Calculations on the Sr-Pt-Al compound Sr₄Pt₂Al₃ in C2/m, #12 with r2SCAN yield a calculated energy gap of 0.0 eV. Calculations on scheelite gadolinium tantalate with r2SCAN yield a calculated energy gap of 4.9 eV. With HSE06, we obtain for Ra2CaWO6 in Fm-3m a calculated energy gap of 4.3 eV. With LDA+SOC, we obtain for BiSAt in P2₁/m, #11 (remark: doubtful: the gap is so narrow that the bands may be crossed or inverted) a calculated energy gap of 0.0 eV.